DFT results

Sr2Zn4InAl3 in P-4m2, #115 by DFT-r2SCAN -> unscreened plasma energy of the conduction electrons 5.92 eV, lowest bare plasma energy over all polarisations 5.78 eV, lowest plasmon energy ħω_pl 11.95 eV, plasmonic figure of merit −ε′/ε″ at 633 nm 0.05, fraction of incident sunlight absorbed by an opaque specimen 37 %, luminous transmittance of a 10 nm thick film 23 %
Hg2SnSiP4 in I-4, #82 by DFT-r2SCAN -> powder SHG coefficient 170 pm/V, largest nonlinear optical coefficient d with fundamental and second harmonic polarised in the same direction 232 pm/V, Miller's ratio 0.093 pm/V
LiAgTa2Se6 in R3 by DFT-PBEsol (remark: doubtful: two programs disagree under PBEsol) -> static k value 50.5
ZnThN2 in R-3m by r2SCAN + SOC -> valence-band spin-splitting energy 0.00 meV, linear-in-k valence-band spin-splitting parameter 0.00 eV Å, spin-orbit-induced spin splitting in the conduction band 0.00 meV, spin-splitting coefficient α for conduction electrons 0.00 eV Å
InAl3Sb2As2 in Cm, #8, +0.8% biaxial strain parallel to (010) by DFT-r2SCAN -> cell length a 14.30 Å, lattice parameter b 4.234 Å, c-axis lattice parameter 7.424 Å, crystallographic density D_x 4.419 g/cc, mean nearest-neighbour distance 2.567 Å, minimum first-shell coordination distance d_min of Sb 2.612 Å
BiReO5 in P-1 by r2SCAN+rVV10 -> crystallographic density D_x 6.98 g/cc, energy above the convex hull of competing phases -27 meV per atom, E_coh 5.17 eV atom⁻¹
AlAg in P-6m2, #187, superlattice with a 3 + 3 repeat by rSCAN -> density of states within about 0.4 eV of the Fermi energy 0.314 states/eV per atom
Co7Pd in P-6m2, #187, +0.5% biaxial strain parallel to (10-10) by MACE-MPA-0 (machine-learned potential) -> strain-induced change in total energy 0.622 meV per atom, mean in-plane normal stress in the tension-positive convention 1.714 GPa
LaMg2Zn in Cmcm by DFT-r2SCAN -> Im ε_inter at ħω = 0.5 eV 46, Im ε_inter at ħω = 0.75 eV 44, Im ε_inter at ħω = 1 eV 44, Im ε_inter at ħω = 1.25 eV 43, Im ε_inter at ħω = 1.5 eV 40, Im ε_inter at ħω = 2 eV 24
Na2YMoO4(PO4) in Ibca, #73 by DFT-r2SCAN -> per-atom electron population of the occupied O(2p) states 4.9, DOS-weighted average of E − E_VBM over occupied O 2p states -1.84 eV
La2ScPt7P3 in I-4m2, #119 by DFT-r2SCAN -> Re(ε) at 633 nm 5.6, imaginary part of the dielectric function at 633 nm 21
Bi3GaS6 in Cmc2_1, #36 by DFT-r2SCAN (remark: signs depend on the cell's orientation) -> SHG coefficient d33 -38.2 pm/V, SHG coefficient d32 29.2 pm/V, SHG coefficient d31 26.1 pm/V
AcN in P6_3mc, #186 by r2SCAN+rVV10 -> crystallographic density D_x 8.12 g/cc, energy above the convex hull of competing phases 29 meV per atom, E_coh 5.64 eV atom⁻¹
La5Co2Cu5 in C2/m, #12 by DFT-r2SCAN -> Drude plasma energy ħΩ_p 1.97 eV, v_F,rms 1.99 ×10⁵ m/s, resistivity–mean free path product (ρλ) 28.0 ×10⁻¹⁶ Ω m², min. plasma freq. 1.73 eV, max. plasma freq. 2.11 eV, figure of merit ρλ along the optimal transport axis 25.2 ×10⁻¹⁶ Ω m²
Rb2AgAuCl5F in Fmm2 by PET-MAD-S 1.6+D3(BJ) (machine-learned potential) (remark: without LO-TO splitting) -> highest-frequency Γ mode without LO–TO splitting 440 cm-1
BaRhAl4Si2 in P4/mmm, #123 by DFT-r2SCAN -> average interband contribution to Im(ε) in the 800–2500 nm range 28
Rb2GeBr5Cl in I4mm, #107 by r2SCAN+rVV10 -> energy above the ground-state hull 4 meV per atom, E_coh 2.93 eV atom⁻¹, crystallographic density D_x 4.11 g/cc
HfMnRu2 in P4/mmm by r2SCAN + SOC -> orbital magnetic moment of hafnium with spins along the a axis -0.004 μ_B
Ba2LuO3Br in P4/nmm, #129 by DFT-PBEsol -> lowest optical-branch frequency at the BZ center (negative for an imaginary mode) 35.42 cm-1, mean high-frequency relative permittivity 4.220, isotropically averaged refractive index n(λ → ∞) 2.054, birefringence Δn (n_e − n_o) 0.038
InAlSb2 in R3m by r2SCAN+rVV10 -> energy above the ground-state hull 15 meV per atom, E_coh 3.20 eV atom⁻¹, crystallographic density D_x 5.03 g/cc, E_form (SOC) -0.206 eV atom⁻¹
Ga2GeSe6 in C2/c, #15 by r2SCAN+rVV10 -> average partial charge on gallium by Bader partitioning 1.05 e, average partial charge on germanium by Bader partitioning 1.01 e, average partial charge on selenium by Bader partitioning -0.52 e
ErHg3 in P63/mmc, (10-11) surface, ending in 2 Hg over ErHg by DFT-r2SCAN -> mean in-plane tensile surface stress 1.6 N/m
SrPd2As2 in I4/mmm, #139 by DFT-r2SCAN -> atomic volume 20.9 Å3/atom
ordered Sc0.75In0.25N in I4/mmm, #139 by DFT-PBEsol -> lowest optical-branch frequency at the BZ center (negative for an imaginary mode) 169.2 cm-1, average κ_L at 300 K 16.36 W m-1 K-1, κ_L perpendicular to c at 300 K 17.21 W m-1 K-1, c-axis κ_lat at 300 K 14.67 W m-1 K-1, average lattice thermal conductivity of the isotopically pure crystal at 300 K 16.37 W m-1 K-1
KCuO in I4/mmm, #139, +3% biaxial strain parallel to (001) by SOGGA -> strain-induced change in total energy 7.363 meV per atom, mean in-plane normal stress in the tension-positive convention 2.032 GPa
CaBiO2At in I4mm, #107 by DFT-r2SCAN -> E_form -1.90 eV atom⁻¹
Sc2In4O9 in P-3c1, #165, holes in the valence band by r2SCAN + SOC -> Seebeck coefficient at 300 K and a carrier concentration of 1e+18 cm⁻³ 638 uV/K, Seebeck coefficient at 300 K and a carrier concentration of 1e+19 cm⁻³ 440 uV/K, Seebeck coefficient at 300 K and a carrier concentration of 1e+20 cm⁻³ 251 uV/K, Seebeck coefficient at 300 K and a carrier concentration of 1e+21 cm⁻³ 115 uV/K
AuPO4 in I-4, #82 by DFT-HSE06 -> crystallographic density D_x 6.379 g/cc, mean nearest-neighbour distance 1.612 Å, cell length a 5.919 Å, c-axis lattice parameter 4.338 Å, avg. NN distance at the P site (4 neighbors) 1.539 Å
RuSi(100)/trigonal GeO2(10-11) heterojunction by r2SCAN+rVV10 with HSE06 band edges -> valence band offset of RuSi with respect to GeO2 3.93 eV, conduction band offset of RuSi with respect to GeO2 -0.81 eV
rock-salt MgSe in Fm-3m, #225, Tb_Mg center, at the chemical potential limit most favorable to the defect by r2SCAN with HSE06 band edges (remark: further charges may be stable) -> formation energy (E_F = E_g/2) -0.67 eV
La2Pd6As in C2/m by DFT-r2SCAN -> average partial charge on lanthanum by Bader partitioning 1.58 e, average partial charge on palladium by Bader partitioning -0.47 e, average partial charge on arsenic by Bader partitioning -0.30 e
Nd(SO4)(OH) in P21/c by r2SCAN with HSE06 band edges (remark: only lower bounds) -> p-type pinning energy E_pin(p) − E_VBM 1.85 eV, n-type pinning energy below the conduction band minimum 2.86 eV